DFT results

Task: estimate the r²SCAN result for Mg4Pt15In (space group P4/mmm).
Answer: electric field gradient V_zz at In 1.49 ×10²¹ V/m², EFG asymmetry parameter η at the In site 0.00, magnitude of C_Q(In) 27.8 MHz and position of the highest-frequency peak in the indium NQR spectrum 4.64 MHz

Task: estimate the r²SCAN+rVV10 result for Na3Tl3MgI8 (space group R-3m).
Answer: electric field gradient V_zz at Mg 0.035 ×10²¹ V/m², EFG asymmetry parameter η at the Mg site 0.00, magnitude of C_Q(Mg) 0.169 MHz and position of the highest-frequency peak in the magnesium NQR spectrum 0.051 MHz